{"formula": "tantalum tungsten telluride (TaWTe4)", "sg": "No. 187", "xc": "LDA", "unit cell volume (Z = 1) [Å³]": 146.2}
{"formula": "defect chalcopyrite MnGa2Se4", "xc": "HSE06", "conventional cell volume [Å³]": 358.4, "number of atoms in the cell": 14}
{"formula": "B1 PbTe", "xc": "PBE", "volume of the conventional unit cell (Z = 4) [Å³]": 285.3}
{"formula": "AlB3N3As", "sg": "No. 25", "xc": "PBE+D3(BJ)", "unit cell volume (8 atoms) [Å³]": 140.3}
{"formula": "ZrTi3Ge4Si4", "sg": "C2", "xc": "PBE", "cell volume [Å³]": 382.9, "number of atoms in the cell": 24}
{"formula": "gold silicide (Au5Si)", "sg": "No. 189", "xc": "WC", "conventional cell volume [Å³]": 102.0, "number of formula units Z": 1}
{"formula": "TiSiC2", "sg": "No. 156", "xc": "PET-OMat-S (machine-learned potential)", "conventional cell volume [Å³]": 137.2, "number of formula units Z": 3}
{"formula": "HgIn2Te2Cl4", "sg": "P2/m", "xc": "optB86b-vdW", "cell volume V [Å³]": 281.1, "number of formula units Z": 1}
{"formula": "Ni4BSi", "sg": "No. 123", "xc": "PBEsol", "unit-cell volume [Å³]": 63.79, "number of formula units Z": 1}
{"formula": "yttrium scandium indium nitride (YSc6InN8)", "sg": "No. 65", "xc": "PBE", "cell volume V (32 atoms) [Å³]": 388.7, "volume per atom [Å³]": 12.15}
{"formula": "LaScAg2Cd2Sb4", "sg": "P3m1", "xc": "PBEsol", "conventional cell volume (Z = 2) [Å³]": 517.8}
{"formula": "tantalum vanadium silicide (Ta2V3Si)", "sg": "No. 194", "xc": "revTPSS", "cell volume [Å³]": 172.2, "number of formula units Z": 2}